Sr6BiAl(BO3)6 (space group R-3, no. 148) | harmonic phonons in HSE06 (as a correction to r2SCAN's) | HSE06 rms displacement of Sr along one axis at 298 K: 0.091 Å | strontium phonon band centre (HSE06 hybrid functional): 131 cm-1